According to r²SCAN, MgZnSe2 (P3m1) has a unit-cell volume of 98.07 Å³ and a number of atoms in the cell of 4.

At the PET-MAD-S 1.6 (machine-learned potential) level, ZnAs2 (Pna21) shows a unit-cell volume (12 atoms) of 279.7 Å³.

At the PBEsol level, SrPb3F8 (Pm-3m) shows a unit-cell volume of 201.5 Å³, a number of formula units Z of 1 and a volume per atom of 16.79 Å³.

At the r2SCAN+rVV10 level, tetragonal SnHgNa₂Se₄ (I-42m, no. 121) shows a unit-cell volume (16 atoms) of 483.8 Å³ and a volume per atom of 30.24 Å³.

According to r²SCAN, tetragonal AlAu₂AgSr (I-4m2, no. 119) has a unit-cell volume (Z = 2) of 222.3 Å³.

At the PET-OMAD-S (machine-learned potential) level, RbNaAg2Se2 (P-3m1) shows a unit-cell volume (6 atoms) of 149.0 Å³.

According to PET-OMat-S (machine-learned potential), monoclinic ZrTl₂Cl₄IBr (Cm, no. 8) has a unit-cell volume (18 atoms) of 641.1 Å³ and a volume per atom of 35.61 Å³.

At the rigid-ion Morse (force field) level, α-PbO2-type tin(IV) oxide (Pbcn, no. 60) shows a unit-cell volume of 142.2 Å³ and a number of atoms in the cell of 12.

At the r²SCAN level, monoclinic Na₂BrO₆Cl (P2₁, no. 4) shows a unit-cell volume (20 atoms) of 289.4 Å³.

At the PBEsol level, hexagonal ZnCoLa (P-6m2, no. 187) shows a unit-cell volume of 59.45 Å³ and a number of formula units Z of 1.

At the LDA level, monoclinic Sb₆C₅O₅ (Cm, no. 8) shows a unit-cell volume (32 atoms) of 448.0 Å³.

According to PET-MAD-S 1.6 (machine-learned potential), Hf4ZrTiN4 (Pm) has a unit-cell volume of 136.0 Å³ and a number of formula units Z of 1.

According to OFR2, ZrAuGa2 (P4/mmm) has a unit-cell volume of 68.42 Å³, a number of atoms in the cell of 4 and a volume per atom of 17.10 Å³.

At the r²SCAN level, triclinic Al₇Ga₅Cu₁₂S₂₄ (P1, no. 1) shows a unit-cell volume of 887.0 Å³ and a number of atoms in the cell of 48.

According to r²SCAN, orthorhombic TiMoS₄ (Cmmm, no. 65) has a unit-cell volume of 228.8 Å³ and a number of atoms in the cell of 12.

According to HSE06, trigonal Al₂Ga₄PSb₅ (P3m1, no. 156) has a unit-cell volume (12 atoms) of 331.3 Å³.